## vulcanite copper monotelluride
r2SCAN+rVV10 results
interband imaginary permittivity ε″ at 0.5 eV: 18
interband imaginary permittivity ε″ at 0.75 eV: 16
interband imaginary permittivity ε″ at 1 eV: 8.5
interband imaginary permittivity ε″ at 1.25 eV: 6.0
interband imaginary permittivity ε″ at 1.5 eV: 3.5
interband imaginary permittivity ε″ at 2 eV: 1.9

## monoclinic arsenic triselenide, Se-site Br, 4e site (0.13, 0.62, 0.6)
r2SCAN+rVV10 with HSE06 band edges results
no-phonon line energy for hole trapping by the defect in charge state 0: 1.03 eV
relaxation energy for hole capture in charge state 0: 0.41 eV
avg. phonon energy (h⁺ capture at q = 0): 11 meV
lower bound to the Huang-Rhys S factor for hole capture at a centre in charge state 0: 36.6
classical hole capture barrier (q = 0): 0.24 eV
emission peak energy for radiative hole capture in charge state 0: 0.62 eV